Q: What does HSE06 + spin-orbit coupling give for mobile holes (h⁺) in cubic IrPTe (space group P2₁3, #198)?
A: The thermoelectric power (TEP) at 900 K with doping of 1e+18 per cubic centimetre is 682 uV/K, the thermoelectric power (TEP) at 900 K with doping of 1e+19 per cubic centimetre is 484 uV/K, the thermoelectric power (TEP) at 900 K with doping of 1e+20 per cubic centimetre is 290 uV/K and the thermoelectric power (TEP) at 900 K with doping of 1e+21 per cubic centimetre is 122 uV/K.